Within r²SCAN+rVV10, P-6m2 NbN(10-12) on Fm-3m Tl2PtCl6(100) is found to have a shortest distance across of 2.46 Å and an interface dipole of -0.722 eV.
Within r²SCAN+rVV10, NbN(100) [Fm-3m]/LaAlO3(110) [Pm-3m] is found to have a shortest distance across of 2.05 Å and an interface dipole of -0.195 eV.